DFT results

r2SCAN+rVV10 predicts that CsCeCoS3 (Cmcm) has a current spin polarisation P of -100 %.
r2SCAN predicts that Ca2RhO4 (I41/acd) has a current spin polarisation P of -100 %.
r2SCAN+U gives Hg2PuF4 (C2/m) a current spin polarisation P of -34 %.
r2SCAN gives Cs2RaZn3F12 (R-3m) a current spin polarisation P of -100 %.
r2SCAN gives Na4PaNp3N8 (R-3m) a current spin polarisation P of 100 %.
r2SCAN+rVV10 gives Cs3Pu3SbSe8 (R-3m) a current spin polarisation P of 100 %.
r2SCAN predicts that Sr7Ru6O21 (R3) has a current spin polarisation P of -100 %.
r2SCAN+U+rVV10 predicts that VO2Te (C2/m) has a current spin polarisation P of 1 %.
r2SCAN+rVV10 predicts that UZrSe4 (C2/m) has a current spin polarisation P of 100 %.
r2SCAN+U gives Cu2TaF8 (P-3m1) a current spin polarisation P of -100 %.